DFT results

Crystal, Symmetry, Functional, Unit cell volume [Å³], Number of atoms in the cell
Ti2GaC MAX phase, P63/mmc, DFT (PBEsol), 106.8, 8